Task: estimate the DFT (r2SCAN) result for a dilute Hf solute on Nb's site in NbO [Pm-3m].
Answer: solution energy referenced to the solute chemical potential at saturation 1.39 eV and solute misfit volume 2.3 Å³ per solute atom